[r²SCAN+rVV10] Pb2BrCl3 (space group Pmc21): cell volume = 329.2 Å³, number of atoms in the cell = 12
[rev-vdW-DF2] cubic cesium sodium iron chloride: cell volume (40 atoms) = 1094 Å³
[PET-MAD-S 1.6 (machine-learned potential)] Cu2Al3 (space group C2/m): cell volume = 138.4 Å³, number of atoms in the cell = 10
[rMS-RPBEl] MgBeZn2Se4 (space group I-42m): cell volume (16 atoms) = 362.7 Å³
[PET-OMat-S (machine-learned potential)] ScCu3 (space group I4/mmm): cell volume = 114.0 Å³, number of atoms in the cell = 8
[r2SCAN] RuPdGa2 (space group P4/mmm): cell volume = 55.72 Å³, number of atoms in the cell = 4
[r2SCAN] CsCuF6 (space group R-3): cell volume (hexagonal axes, 24 atoms) = 393.2 Å³, volume per atom = 16.38 Å³
[PBEsol] Ca4ZnTe4S (space group Immm): cell volume (20 atoms) = 562.8 Å³
[r2SCAN] Mn2Co3Al (space group Cmmm): cell volume = 136.6 Å³, number of formula units Z = 2, volume per atom = 11.38 Å³
[PBEsol] CsCl-type RbBr (space group Pm-3m): cell volume = 67.57 Å³, number of formula units Z = 1
[PBE0] TmPt3 (space group Pm-3m): cell volume (4 atoms) = 66.40 Å³
[MACE-MPA-0 (machine-learned potential)] ZrTi3VN5 (space group I4mm): cell volume = 202.2 Å³, number of formula units Z = 2
[LDA] orthorhombic tridymite (silica) (space group C2221): cell volume (Z = 8) = 310.7 Å³
[LDA] AlSn3Cu2 (space group Fmm2): cell volume (Z = 4) = 440.6 Å³
[r2SCAN] ScCrO4 (space group I41/a): cell volume = 248.4 Å³, number of atoms in the cell = 24
[PBEsol] TiNbAl6 (space group Cmmm): cell volume = 749.8 Å³, number of formula units Z = 6
[r2SCAN] Mg4Ir7As6 (space group Im-3m): cell volume = 533.8 Å³, number of atoms in the cell = 34
[r2SCAN] Ta3AsS6 (space group P63): cell volume (Z = 2) = 389.2 Å³
[GAM] antiperovskite Mg3NAs: cell volume = 77.77 Å³, number of formula units Z = 1
[PBEsol] SrAg2Al2 (space group I4/mmm): cell volume (Z = 2) = 217.2 Å³, volume per atom = 21.72 Å³
[r2SCAN] MgPd6As2 (space group C2/m): cell volume (Z = 2) = 276.5 Å³, volume per atom = 15.36 Å³
[HSE06] MgZn3S2Se2 (space group R3m): cell volume (hexagonal axes) = 534.1 Å³, number of formula units Z = 3
[r2SCAN] Fe2Si (diiron silicide) (space group P-3m1): cell volume (Z = 2) = 63.36 Å³, volume per atom = 10.56 Å³
[rev-vdW-DF2] Cu2SbTe (space group Amm2): cell volume = 174.0 Å³, number of formula units Z = 2